Computed values

Y<sub>2</sub>PtGa<sub>3</sub> (space group Fmmm, no. 69)
functional: r2SCAN
unit-cell volume (Z = 8): 970.1 Å³

Co<sub>2</sub>TaSi<sub>2</sub> (space group I4/mmm, no. 139)
functional: r2SCAN+SOC
unit-cell volume (10 atoms): 124.5 Å³